Computed values

r2SCAN run on Ca2ScIr2 (Immm) finished: density ρ = 7.63 g cm⁻³, crystal binding energy relative to isolated atoms = 5.07 eV atom⁻¹, N(E_F) = 0.45 per eV per atom